Al6Ti2Nb (space group #21) was studied in MACE-MPA-0 (machine-learned potential), where its unit cell volume equals 304.0 Å³ and its number of atoms in the cell equals 18. Within DFT (LDA), InNi2AgSb (space group #156) is found to have a unit cell volume (5 atoms) of 81.01 Å³. CdMnO2 (space group I-42d) was studied in r²SCAN+U, where its unit cell volume equals 235.5 Å³, its number of atoms in the cell equals 16 and its volume per atom equals 14.72 Å³. Within DFT (r2SCAN), AlFeMnTi (space group #216) is found to have a unit cell volume of 220.0 Å³ and a number of atoms in the cell of 16. GaIn3Te4 (space group #121) was studied in DFT (LDA), where its unit cell volume equals 456.9 Å³ and its number of formula units Z equals 2. SnPb2S3 (space group #38) was studied in rev-vdW-DF2, where its unit cell volume equals 608.4 Å³ and its number of formula units Z equals 4. Zr9C2N4 (space group P-3c1) was studied in DFT (r2SCAN), where its unit cell volume (Z = 2) equals 443.4 Å³. NbGe3 (space group #22) was studied in DFT (r2SCAN), where its unit cell volume (Z = 72) equals 4859 Å³. Within DFT (PBE), Re2NbTa2Sc (space group #8) is found to have a unit cell volume (Z = 2) of 218.0 Å³ and a volume per atom of 18.17 Å³. NbAl (space group P21/m) was studied in DFT (r2SCAN), where its unit cell volume (Z = 2) equals 66.88 Å³. InAl3V2Hf (space group #42) was studied in hybrid DFT (HSE06), where its unit cell volume (Z = 4) equals 457.4 Å³. Ta3WAs4 (space group C2) was studied in PET-OMAD-S (machine-learned potential), where its unit cell volume equals 267.8 Å³ and its number of formula units Z equals 2. Mg4CaSr (space group #216) was studied in DFT (r2SCAN), where its unit cell volume equals 716.9 Å³ and its number of formula units Z equals 4. HgTe (space group R-3m) was studied in r²SCAN+D4, where its unit cell volume (hexagonal axes) equals 423.6 Å³ and its number of formula units Z equals 6. Within DFT (r2SCAN), Pd4ZrHf2Si4 (space group #71) is found to have a unit cell volume of 350.7 Å³ and a number of atoms in the cell of 22. Pt4NiGa (space group Cmmm) was studied in DFT (PBEsol), where its unit cell volume (12 atoms) equals 168.0 Å³ and its volume per atom equals 14.00 Å³. O3-type TiNaS2 was studied in r²SCAN+rVV10, where its unit cell volume (hexagonal axes, Z = 3) equals 217.3 Å³. PdAgH (space group R3m) was studied in DFT (r2SCAN), where its unit cell volume (hexagonal axes) equals 109.7 Å³ and its number of formula units Z equals 3. ZnK2S2 (space group #72) was studied in TM, where its unit cell volume equals 509.1 Å³ and its number of formula units Z equals 4. Mn2CrGa (space group P4/mmm) was studied in DFT (r2SCAN), where its unit cell volume equals 57.96 Å³, its number of atoms in the cell equals 4 and its volume per atom equals 14.49 Å³. Within PET-OMat-S (machine-learned potential), HgZnTe2 (space group #123) is found to have a unit cell volume (4 atoms) of 107.7 Å³. Within PW91, γ-AlTi (space group #123) is found to have a unit cell volume of 32.70 Å³ and a number of formula units Z of 1. Within DFT (PBEsol), Zr2N2Se (space group #194) is found to have a unit cell volume (Z = 2) of 149.4 Å³. Within r²SCAN+rVV10, TiNb3S6 (space group P63/mcm) is found to have a unit cell volume (Z = 2) of 358.6 Å³. In4S3Te3 (space group C2/m) was studied in r²SCAN+rVV10, where its unit cell volume equals 556.6 Å³ and its number of formula units Z equals 2. Within MACE-MPA-0 (machine-learned potential), PtCo6Rh (space group #123) is found to have a unit cell volume of 97.07 Å³ and a number of atoms in the cell of 8. Within DFT (PBEsol), Zn2Ni7CoLa2 (space group #187) is found to have a unit cell volume of 171.0 Å³ and a number of atoms in the cell of 12. SC16 GaAs (space group Pa-3) was studied in RPBE, where its unit cell volume equals 364.0 Å³, its number of formula units Z equals 8 and its volume per atom equals 22.75 Å³. B4SbAs2P (space group #111) was studied in DFT (PBEsol), where its unit cell volume equals 112.5 Å³ and its number of atoms in the cell equals 8. Within DFT (r2SCAN), Al9Ca2Sr3 (space group #166) is found to have a unit cell volume (hexagonal axes, Z = 3) of 1011 Å³. La2PTe (space group #166) was studied in DFT (r2SCAN), where its unit cell volume (hexagonal axes, 12 atoms) equals 370.4 Å³. RbFeO(SO4) (space group Pca21) was studied in DFT (r2SCAN), where its unit cell volume equals 553.9 Å³ and its number of formula units Z equals 4.